Simulation summary

Formula; Space group; Theory; Result
Sc6Rh2Ag; Immm; DFT (r2SCAN); "electrons per atom (filled shells, Sc 3d) 1.8; band centre from the Fermi level (filled shells, Sc 3d) -1.55 eV; electrons per atom (filled shells, Rh 4d) 8.5; band centre from the Fermi level (filled shells, Rh 4d) -3.01 eV; electrons per atom (filled shells, Ag 4d) 9.7; band centre from the Fermi level (filled shells, Ag 4d) -5.20 eV"
Li3Ca2TaO6; C2/m; DFT (r2SCAN); "electrons per atom (filled shells, Ta 5d) 2.4; band centre from the valence band top (filled shells, Ta 5d) -3.11 eV; electrons per atom (filled shells, O 2p) 5.2; band centre from the valence band top (filled shells, O 2p) -1.57 eV"
LaScIn2; P4/mmm; DFT (r2SCAN); "electrons per atom (filled shells, In 5s) 1.2; band centre from the Fermi level (filled shells, In 5s) -5.67 eV; electrons per atom (filled shells, In 5p) 2.2; band centre from the Fermi level (filled shells, In 5p) -2.11 eV"
Ba2YFeO5; P2_1/c; r²SCAN+U; "electrons per atom (filled shells, O 2p) 5.2; band centre from the valence band top (filled shells, O 2p) -1.78 eV"
WPt9Zn2; P4/mmm; DFT (r2SCAN); "electrons per atom (filled shells, W 5d) 4.8; band centre from the Fermi level (filled shells, W 5d) -4.11 eV; electrons per atom (filled shells, Pt 5d) 9.0; band centre from the Fermi level (filled shells, Pt 5d) -3.64 eV; electrons per atom (filled shells, Zn 3d) 10; band centre from the Fermi level (filled shells, Zn 3d) -7.10 eV"
ordered KLi2As0.5P0.5; Pmm2; DFT (r2SCAN); "electrons per atom (filled shells, P 3p) 4.9; band centre from the valence band top (filled shells, P 3p) -1.26 eV"
La3Ni4Ga4; I-43m; DFT (r2SCAN); "electrons per atom (filled shells, Ga 4s) 1.2; band centre from the Fermi level (filled shells, Ga 4s) -6.51 eV; electrons per atom (filled shells, Ga 4p) 2.2; band centre from the Fermi level (filled shells, Ga 4p) -2.34 eV"
Mg6InSn5; Immm; DFT (r2SCAN); "electrons per atom (filled shells, Sn 5p) 3.3; band centre from the Fermi level (filled shells, Sn 5p) -3.04 eV"
PdThTe2; P3m1; r²SCAN+rVV10; "electrons per atom (filled shells, Pd 4d) 9.2; band centre from the valence band top (filled shells, Pd 4d) -3.17 eV; electrons per atom (filled shells, Th 6d) 2.5; electrons per atom (filled shells, Th 5f) 0.6; band centre from the valence band top (filled shells, Th 5f) -2.18 eV; electrons per atom (filled shells, Te 5s) 1.7"
Eu4Re6O19; I23; DFT (r2SCAN); "electrons per atom (filled shells, O 2p) 4.8; band centre from the Fermi level (filled shells, O 2p) -4.95 eV"
TiFe4Ga3; Pmmm; DFT (r2SCAN); "electrons per atom (filled shells, Ti 3d) 3.0; band centre from the Fermi level (filled shells, Ti 3d) -2.10 eV; electrons per atom (filled shells, Fe 3d) 6.7; band centre from the Fermi level (filled shells, Fe 3d) -2.83 eV; electrons per atom (filled shells, Ga 4s) 1.1; band centre from the Fermi level (filled shells, Ga 4s) -7.46 eV"
Hf3Rh2Sn3; P-62m; DFT (r2SCAN); "electrons per atom (filled shells, Sn 5p) 2.8; band centre from the Fermi level (filled shells, Sn 5p) -3.63 eV"
ZrTaC; Pmmn; DFT (r2SCAN); "electrons per atom (filled shells, Zr 4d) 3.0; band centre from the Fermi level (filled shells, Zr 4d) -1.95 eV; electrons per atom (filled shells, Ta 5d) 3.8; band centre from the Fermi level (filled shells, Ta 5d) -3.34 eV; electrons per atom (filled shells, C 2p) 3.3; band centre from the Fermi level (filled shells, C 2p) -4.40 eV"
Hf2WAl; P4/mmm; DFT (r2SCAN); "electrons per atom (filled shells, Hf 5d) 3.1; band centre from the Fermi level (filled shells, Hf 5d) -2.00 eV; electrons per atom (filled shells, W 5d) 5.1; band centre from the Fermi level (filled shells, W 5d) -1.64 eV; electrons per atom (filled shells, Al 3p) 2.4; band centre from the Fermi level (filled shells, Al 3p) -2.55 eV"
Hf4NbRh3; Pmmm; DFT (r2SCAN); "electrons per atom (filled shells, Hf 5d) 2.9; band centre from the Fermi level (filled shells, Hf 5d) -2.65 eV; electrons per atom (filled shells, Nb 4d) 4.6; band centre from the Fermi level (filled shells, Nb 4d) -1.45 eV; electrons per atom (filled shells, Rh 4d) 8.3; band centre from the Fermi level (filled shells, Rh 4d) -3.32 eV"
Ca2SnS4; Ama2; r²SCAN+rVV10; "electrons per atom (filled shells, Sn 5s) 1.2; band centre from the valence band top (filled shells, Sn 5s) -8.04 eV; electrons per atom (filled shells, Sn 5p) 2.0; electrons per atom (filled shells, S 3p) 5.0; band centre from the valence band top (filled shells, S 3p) -1.66 eV"
Er5Si3; P6_3/mcm; DFT (r2SCAN); "electrons per atom (filled shells, Er 5d) 2.1; band centre from the Fermi level (filled shells, Er 5d) -2.04 eV; electrons per atom (filled shells, Si 3p) 3.2; band centre from the Fermi level (filled shells, Si 3p) -2.21 eV"
AgZn3Ga4; C2/m; DFT (r2SCAN); "electrons per atom (filled shells, Ga 4p) 2.3; band centre from the Fermi level (filled shells, Ga 4p) -4.15 eV"
UH8C14O6; C2/m; r²SCAN+rVV10; "electrons per atom (filled shells, U 6d) 1.7; band centre from the valence band top (filled shells, U 6d) -4.37 eV; electrons per atom (filled shells, U 5f) 2.6; band centre from the valence band top (filled shells, U 5f) -2.46 eV; electrons per atom (filled shells, H 1s) 0.7; band centre from the valence band top (filled shells, H 1s) -5.48 eV"
Eu2Tl3In; P3m1; DFT (r2SCAN); "electrons per atom (filled shells, Tl 6p) 1.9; band centre from the Fermi level (filled shells, Tl 6p) -2.54 eV; electrons per atom (filled shells, In 5s) 1.0; band centre from the Fermi level (filled shells, In 5s) -5.85 eV; electrons per atom (filled shells, In 5p) 1.9; band centre from the Fermi level (filled shells, In 5p) -2.68 eV"
LuNi2SiH; Cmcm; DFT (r2SCAN); "electrons per atom (filled shells, Si 3p) 3.2; band centre from the Fermi level (filled shells, Si 3p) -3.98 eV; electrons per atom (filled shells, H 1s) 1.2; band centre from the Fermi level (filled shells, H 1s) -6.81 eV"
Ti2CAs; P6_3/mmc; DFT (r2SCAN); "electrons per atom (filled shells, As 4p) 3.7; band centre from the Fermi level (filled shells, As 4p) -3.45 eV"
Zr6ZnGa5; Immm; DFT (r2SCAN); "electrons per atom (filled shells, Zr 4d) 3.2; band centre from the Fermi level (filled shells, Zr 4d) -1.82 eV; electrons per atom (filled shells, Zn 3d) 9.9; band centre from the Fermi level (filled shells, Zn 3d) -7.31 eV; electrons per atom (filled shells, Ga 4s) 1.1; band centre from the Fermi level (filled shells, Ga 4s) -6.75 eV"
Ba2Ag5Zn5; Amm2; DFT (r2SCAN); "electrons per atom (filled shells, Ba 5p) 6.0; band centre from the Fermi level (filled shells, Ba 5p) -14.13 eV; electrons per atom (filled shells, Ag 4d) 9.9; band centre from the Fermi level (filled shells, Ag 4d) -5.13 eV; electrons per atom (filled shells, Zn 3d) 10; band centre from the Fermi level (filled shells, Zn 3d) -7.55 eV"